Simulation summary

| crystal | symmetry | case | method | remark | result |
|---|---|---|---|---|---|
| BaCu2O2 | I41/amd | T = 300 K | r2SCAN | - | 50% quantile of the κL-weighted phonon frequency distribution 46 cm⁻¹; 90% quantile of the κL-weighted phonon frequency distribution 155 cm⁻¹ |
| CaIn2O4 | Fd-3m | electrons | HSE06 with spin–orbit coupling | - | maximum S²σ/τ at 300 K 2.4 ×10¹⁰ W/(m K² s); maximum S²σ/τ at 600 K 6.5 ×10¹⁰ W/(m K² s); maximum S²σ/τ at 900 K 12 ×10¹⁰ W/(m K² s) |
| TiMnRuAl | F-43m | - | PBEsol | - | maximum atomic magnetic moment μ_max 1.96 μ_B; magnetisation μ0M 0.42 T; absolute value of the spin polarization at EF 94 %; energy of the lowest non-ferromagnetic order relative to the ferromagnetic state 15 meV per magnetic atom |
| TaNi2Si2 | I4/mmm | 10 GPa | r2SCAN | without LO-TO splitting | highest optical phonon frequency at Γ 604 cm⁻¹ |
| paramontroseite VO2 | Pnma | -1.6% biaxial strain in the (010) plane | SOGGA11 | - | magnetization M 0.33 μB per atom |
| YInOTe2 | P4/nmm | - | OFR2 | - | D(E) averaged from about 0.2 eV below to about 0.2 eV above EF 0.388 states/eV per atom |
| TlAuCl2F2 | C2/c | - | r2SCAN+rVV10 | - | distance to the convex hull 92 meV/atom; cohesive energy (E_coh) 2.92 eV atom⁻¹; volumetric mass density 6.30 g/cm3; ΔEf with SOC -1.143 eV atom⁻¹ |
| PdCd2In | P63/mmc | - | r2SCAN | - | bandwidth of hyperbolic dispersion 0.14 eV; average interband contribution to Im(ε) in the 800–2500 nm range 16 |